Simulation summary

DFT-r2SCAN predicts that monoclinic AlGa₃NPAs₂ (Cm) has a unit-cell volume (Z = 2) of 298.8 Å³.